Simulation summary

In2GaAlSb3As (P1, No. 1) was studied in rev-vdW-DF2, where its mixing energy relative to In2GaAlAs4 and In2GaAlSb4 in the I-4 structure equals 10.70 meV per atom.